Computed values

Sb4S3Te3 [Cm] by PET-OMat-S+D3(BJ) (machine-learned potential) → conventional cell volume 554.9 Å³, number of formula units Z 2
TiRhCu4 [F-43m] by DFT-r2SCAN → conventional cell volume (Z = 4) 299.8 Å³
AgPdSn2 [P4/mmm] by DFT-r2SCAN → conventional cell volume 81.95 Å³, number of atoms in the cell 4, volume per atom 20.49 Å³
YRhF6 [R-3] by r²SCAN-L (remark: doubtful: it relaxed to a cell whose proportions differ from the given one's by over 8%) → conventional cell volume (hexagonal axes) 342.4 Å³, number of atoms in the cell 24
Bi2S2Te [Fmmm] by SevenNet-l3i5 (machine-learned potential) → conventional cell volume (20 atoms) 554.6 Å³
PdCo2PtIn2 [P3m1] by HSE12s → conventional cell volume 98.11 Å³, number of atoms in the cell 6
RaAuSF [P4/nmm] by DFT-HSE06 → conventional cell volume (Z = 2) 177.6 Å³, volume per atom 22.20 Å³
BeB12N2 [R-3m] by r²SCAN+rVV10 → conventional cell volume (hexagonal axes) 322.6 Å³, number of formula units Z 3
Ga2STe2 [Cc] by PET-OMat-S (machine-learned potential) → conventional cell volume 606.0 Å³, number of formula units Z 4
BaPtCuBi2 [P2_1/m] by r²SCAN+rVV10 → conventional cell volume (10 atoms) 256.1 Å³, volume per atom 25.61 Å³
Cu3BrI2 [Imm2] by GFN1-xTB (tight binding) → conventional cell volume (Z = 2) 335.9 Å³
ZnSnN2 [P-6m2] by PBE+D3 → conventional cell volume 61.05 Å³, number of atoms in the cell 4
BaSrTiNbO6 [Pmmm] by DFT-PBEsol → conventional cell volume (Z = 1) 127.1 Å³
PbBr2 [P6_3mc] by rVV10 → conventional cell volume 213.1 Å³, number of atoms in the cell 6
Zr3AsO [Cmcm] by DFT-r2SCAN → conventional cell volume 333.0 Å³, number of atoms in the cell 20
VRe5B3 [C222] by DFT-r2SCAN → conventional cell volume (Z = 4) 406.4 Å³